First-principles data

Compound	Space group	Theory	Result
orthorhombic barium zirconium selenide (BaZrSe3)	C222_1	r2SCAN+rVV10	interband ε2 (0.5 eV) 2.4; interband ε2 (0.75 eV) 2.7; interband ε2 (1 eV) 11; interband ε2 (1.25 eV) 5.3; interband ε2 (1.5 eV) 2.3; interband ε2 (2 eV) 2.7
tetragonal La2MgNi	P4/mmm	r2SCAN	interband ε2 (0.5 eV) 72; interband ε2 (0.75 eV) 41; interband ε2 (1 eV) 27; interband ε2 (1.25 eV) 24; interband ε2 (1.5 eV) 22; interband ε2 (2 eV) 20
tetragonal SrAu5Al	I-4m2	r2SCAN	interband ε2 (3 eV) 7.8; interband ε2 (5 eV) 5.3
tetragonal Ti2VGaC	P4/mmm	r2SCAN	interband ε2 (0.5 eV) 46; interband ε2 (0.75 eV) 28; interband ε2 (1 eV) 25; interband ε2 (1.25 eV) 28; interband ε2 (1.5 eV) 22; interband ε2 (2 eV) 18
CrMnFeGa	I-4m2	r2SCAN	interband ε2 (0.5 eV) 42; interband ε2 (0.75 eV) 33; interband ε2 (1 eV) 29; interband ε2 (1.25 eV) 29; interband ε2 (1.5 eV) 31; interband ε2 (2 eV) 28
Ag2RhGa	P4/mmm	r2SCAN	interband ε2 (3 eV) 12; interband ε2 (5 eV) 6.3
orthorhombic TaCuGe	Pnma	r2SCAN	interband ε2 (0.5 eV) 71; interband ε2 (0.75 eV) 52; interband ε2 (1 eV) 36; interband ε2 (1.25 eV) 29; interband ε2 (1.5 eV) 24; interband ε2 (2 eV) 19
trigonal Sc3Ag2Zn	P-3m1	r2SCAN	interband ε2 (3 eV) 8.5; interband ε2 (5 eV) 6.6
La3Cu4Al4	I-43m	r2SCAN	interband ε2 (3 eV) 11; interband ε2 (5 eV) 7.4
orthorhombic CaLaPd10	Pmmm	r2SCAN	interband ε2 (0.5 eV) 43; interband ε2 (0.75 eV) 34; interband ε2 (1 eV) 39; interband ε2 (1.25 eV) 40; interband ε2 (1.5 eV) 27; interband ε2 (2 eV) 20
tetragonal MgPd6Pt2	P4_2/mnm	r2SCAN	interband ε2 (0.5 eV) 112; interband ε2 (0.75 eV) 68; interband ε2 (1 eV) 48; interband ε2 (1.25 eV) 37; interband ε2 (1.5 eV) 29; interband ε2 (2 eV) 18
hexagonal YRh2Sn	P6_3/mmc	r2SCAN	interband ε2 (0.5 eV) 86; interband ε2 (0.75 eV) 40; interband ε2 (1 eV) 29; interband ε2 (1.25 eV) 29; interband ε2 (1.5 eV) 26; interband ε2 (2 eV) 16
W2Rh5Pt5	C2/m	r2SCAN	interband ε2 (3 eV) 25; interband ε2 (5 eV) 6.4
Pd5Pt5Cu2	C2/m	r2SCAN	interband ε2 (3 eV) 12; interband ε2 (5 eV) 4.5
monoclinic Ca4MgGa	C2/c	r2SCAN	interband ε2 (3 eV) 3.4; interband ε2 (5 eV) 2.9
rhombohedral ordered NbSe0.5S1.5	R-3m	r2SCAN+rVV10	interband ε2 (3 eV) 3.0; interband ε2 (5 eV) 11
orthorhombic LaAgZn	Pnma	r2SCAN	interband ε2 (0.5 eV) 116; interband ε2 (0.75 eV) 65; interband ε2 (1 eV) 47; interband ε2 (1.25 eV) 30; interband ε2 (1.5 eV) 22; interband ε2 (2 eV) 13
Sr2YZn4Si4	Immm	r2SCAN	interband ε2 (0.5 eV) 16; interband ε2 (0.75 eV) 12; interband ε2 (1 eV) 14; interband ε2 (1.25 eV) 15; interband ε2 (1.5 eV) 12; interband ε2 (2 eV) 14
cubic Zr2TcIr	Fm-3m	r2SCAN	interband ε2 (3 eV) 24; interband ε2 (5 eV) 13
CuAgAl	P21/m	r2SCAN	interband ε2 (3 eV) 16; interband ε2 (5 eV) 4.3
orthorhombic Sr2AuSn6	Amm2	r2SCAN	interband ε2 (3 eV) 13; interband ε2 (5 eV) 5.5
monoclinic Y4GaAsS2	P2/m	r2SCAN	interband ε2 (0.5 eV) 26; interband ε2 (0.75 eV) 28; interband ε2 (1 eV) 21; interband ε2 (1.25 eV) 15; interband ε2 (1.5 eV) 11; interband ε2 (2 eV) 8.7
NiPt3Ge4	Pm	r2SCAN	interband ε2 (0.5 eV) 63; interband ε2 (0.75 eV) 34; interband ε2 (1 eV) 21; interband ε2 (1.25 eV) 20; interband ε2 (1.5 eV) 22; interband ε2 (2 eV) 22
tetragonal Ti4VBi2	I4/mcm	r2SCAN	interband ε2 (3 eV) 17; interband ε2 (5 eV) 8.8
trigonal LaMgPd2P2	P-3m1	r2SCAN	interband ε2 (0.5 eV) 38; interband ε2 (0.75 eV) 26; interband ε2 (1 eV) 21; interband ε2 (1.25 eV) 14; interband ε2 (1.5 eV) 10; interband ε2 (2 eV) 7.2
tetragonal YSc4Pd5	P4/mmm	r2SCAN	interband ε2 (3 eV) 4.5; interband ε2 (5 eV) 13
trigonal NiSeS	P3m1	r2SCAN+rVV10	interband ε2 (3 eV) 7.8; interband ε2 (5 eV) 5.6
orthorhombic Nb3WIr4	Pmmm	r2SCAN	interband ε2 (3 eV) 27; interband ε2 (5 eV) 14
LaRu2As2	P4/nmm	r2SCAN	interband ε2 (0.5 eV) 42; interband ε2 (0.75 eV) 33; interband ε2 (1 eV) 30; interband ε2 (1.25 eV) 21; interband ε2 (1.5 eV) 20; interband ε2 (2 eV) 18
Nb2Pt9Cu	P4/mmm	r2SCAN	interband ε2 (0.5 eV) 36; interband ε2 (0.75 eV) 43; interband ε2 (1 eV) 56; interband ε2 (1.25 eV) 53; interband ε2 (1.5 eV) 47; interband ε2 (2 eV) 45
tetragonal Pd6GaSe2	I4mm	r2SCAN	interband ε2 (0.5 eV) 51; interband ε2 (0.75 eV) 37; interband ε2 (1 eV) 44; interband ε2 (1.25 eV) 38; interband ε2 (1.5 eV) 38; interband ε2 (2 eV) 23
HfCrGe	I4/mmm	r2SCAN	interband ε2 (3 eV) 13; interband ε2 (5 eV) 8.6